DFT results

r2SCAN+rVV10 gives rhombohedral CdSnGe₂O₆ in R3 (keeping the MgSnGe₂O₆ lattice) (remark: doubtful: two programs disagree under rVV10) a mean distance from the Cd site to its 3 nearest neighbours of 2.134 Å.